DFT results

With r²SCAN, we obtain for YTi2Ir3 [No. 123] a volume of 16.5 Å³ per atom.
With r²SCAN, we obtain for Fe6BSi2 [P-62m] a density of 6.928 g/cm³, a mean distance to the nearest neighbour of 2.249 Å, a lattice constant a of 6.155 Å, a lattice constant c of 2.937 Å and a mean distance from Si to its 9 nearest neighbours of 2.402 Å.
Calculations on a LiCa2InGe2(101) slab [No. 62] (Li-terminated, with LiGe beneath) with r²SCAN yield a theoretical gap at face of 0.00 eV.
With SevenNet-0 (machine-learned potential), we obtain for ZnCd3Ge4N8 [P1] a shear modulus (Hill average) of 64.35 GPa, a Young's modulus (Hill average) of 167.8 GPa, a highest zone-centre vibration of the computed cell of 722.5 cm⁻¹, an energy of mixing from ZnGeN2 and CdGeN2 in the Pna21 structure of 16.04 meV/atom, a Poisson's ratio (Hill average) of 0.304 and a longitudinal speed of sound in a polycrystal of 5.993 km/s.
Calculations on LaTi2PdRh [I4mm] with HSE06 yield a formation energy of -0.66 eV per atom.
With r²SCAN, we obtain for LiEu2Pd4Si3 [No. 115] a states at the Fermi level per eV per atom of its element (Eu 5d) of 0.65, a states at the Fermi level per eV per atom of its element (Eu 4f) of 1.04, a states at the Fermi level per eV per atom of its element (Pd 4d) of 0.29 and a states at the Fermi level per eV per atom of its element (Si 3p) of 0.70.
Calculations on LiCuSe [Pnma] with r²SCAN yield a quadrupole coupling size (Cu) of 2.70 MHz, a highest NQR line (Cu) of 1.36 MHz, a field gradient Vzz (Se) of 11.8 ×10²¹ V/m² and a field gradient's asymmetry (Se) of 0.75.
With vdW-DF-cx, we obtain for Ti2Nb2SeS [No. 74] a density of states within about 0.4 eV of the Fermi level of 0.654 states/eV per atom.